Crystal, Symmetry, Case, Theory, Remark, Result
Ba₃FeUS₆, No. 167, calculated at 300 K, r2SCAN+rVV10, -, cubic anharmonicity of the forces at classical thermal amplitudes as a percentage of the harmonic term 19; percentage contribution of four-phonon processes to the scattering of heat-carrying phonons 4; wave-like tunneling share of κL in percent 14
ordered AlSb₀.₁₂₅As₀.₈₇₅(110) surface, No. 216, "top layer Al₄As₄, then Al₄SbAs₃, from the bulk band edges", HSE06, -, surface EA 3.88 eV
Ru₅Pt₄, No. 139, -, r²SCAN, "metallic, and in good metals electrons carry most of the heat", B/G 1.79; vl 5.65 km/s; speed of sound (transverse waves) 3.20 km/s; Debye-averaged speed of sound 3.55 km/s; TD 436 K; theoretical minimum κL 1.1 W m-1 K-1
K2ThGe2O6, C2/m, -, r²SCAN, -, density-of-states mass of conduction electrons 2.1 m_0; conduction band effective density of states Nc at 300 K 7.6e+19 cm^-3; energy separation between the two lowest conduction bands 0.56 eV; mh* 1.0 m_0; valence band DOS mass 2.5 m_0; effective density of states in the valence band at 300 K 9.7e+19 cm^-3
WTeSe/BiTeCl van der Waals heterostructure, -, -, r2SCAN+rVV10, "unreliable, as it has next to no gap", interlayer binding energy 12.33 meV/Å²; van der Waals gap 3.377 angstrom; dipole-induced potential step at the interface -0.043 eV
YHf2N3, I4/mmm, -, "the bands' velocities (r2SCAN, with PBEsol's spin-orbit correction)", -, "plasma energy ħω_p calculated with r2SCAN, including any SOC shift 6.67 eV"
GdCoTeO₆, No. 163, -, r2SCAN+U, -, unsigned quadrupole coupling constant (QCC) of Co 0.262 MHz; position of the highest-frequency peak in the cobalt NQR spectrum 0.056 MHz; tellurium electric field gradient (Vzz) 3.99 ×10²¹ V/m²; ηQ(Te) 0.00; oxygen electric field gradient (Vzz) -9.92 ×10²¹ V/m²; ηQ(O) 0.85
beta-Pb₃V₂O₈, -, -, r²SCAN, -, electron band mass 2.70 m_0